At the DFT-r2SCAN level, the (100) V₂CaO₆ surface (#107) shows an E_surf of 0.52 J/m2.